Within r2SCAN, La5Sb2Te (space group P4/mmm) is found to have a bulk modulus of 55 GPa.

CeMnBr6 (space group P-31m, trigonal) was studied in r2SCAN+U+rVV10, where its bulk modulus equals 13 GPa.